tetragonal VRu2Ga [P4_2/mmc, tetragonal] by PBEsol+DMFT => γel 5.124 mJ/(mol K²)
beta-CoGa, at 20 GPa by PBEsol+DMFT => γel 2.994 mJ/(mol K²)
La2CoSn [R3m], -0.8% biaxial strain in the (11-20) plane by PBEsol+DMFT => γel 15.104 mJ/(mol K²)
triclinic CuC2N2Se2 [P-1, triclinic] by PBEsol+DMFT => γel 12.215 mJ/(mol K²)